Computed values

Crystal; Symmetry; System; Functional; Remark; Result
Au1 Ni5 Se8; F-43m, no. 216; -; r2SCAN; metallic, and in good metals electrons carry most of the heat; "ratio of bulk to shear moduli (K/G) 3.35; longitudinal sound velocity vL 4.08 km s⁻¹; shear-wave speed cs 1.89 km s⁻¹; average speed of sound 2.13 km s⁻¹; Debye temperature 238 K; minimum lattice thermal conductivity 0.62 W m⁻¹ K⁻¹"
La1 O4 P1; P213, no. 198; -; r2SCAN; -; total magnetic moment per atom 0.0 μ_B/atom
Ge1 Na1 P1(11-20); P63mc, no. 186; thickness t = 10.9 Å; HSE06; -; surface IP 4.0 eV
Lu2 O2 Po1; I4/mmm, no. 139; -; r2SCAN; -; "calculated minimum direct band gap 2.00 eV; calculated Eg (with SOC) 0.52 eV"
CsCu2I2Cl; P21/m; -; r2SCAN+rVV10; -; "absolute value of eQV_zz/h at the copper nucleus 12.2 MHz; highest Cu NQR frequency 6.70 MHz; electric field gradient Vzz at Cl -7.01 ×10²¹ V/m²; Cl quadrupolar asymmetry parameter ηQ 0.26; absolute value of eQV_zz/h at the chlorine nucleus 13.8 MHz; highest Cl NQR frequency 7.00 MHz"
SrAg2Si2; I4/mmm; (101) surface, ending in Ag over Si; r2SCAN; -; work function Φ 4.7 eV
Ag1 In12 Sn6; R-3, no. 148; -; r2SCAN; -; "nearest-neighbour Ag–Sn distance 3.16 angstrom; nearest-neighbour In–Sn distance 3.16 angstrom"
Ag1 Ca1 Cu1 Sn2; I-4m2, no. 119; -; r2SCAN; -; "bare intraband plasma frequency ħω_p 5.59 eV; smallest eigenvalue of the unscreened plasma frequency tensor 5.08 eV; energy of the lowest-lying plasmon 11.86 eV; fraction of incident sunlight absorbed by an opaque specimen 45 %; visible light transmittance of a 10 nm film 36 %; hyperbolic bandwidth 0.00 eV"